DFT results

We ran r2SCAN on W2TiN3 [I4/mmm] and found that its unit cell volume is 122.9 Å³, its number of atoms in the cell is 12 and its volume per atom is 10.24 Å³.